First-principles data

Formula  Space group  Functional  Energy difference E(lowest other structure found) − E(crystal) [meV per atom]
ScHfTi  P-6m2  the learned potential PET-MAD  -28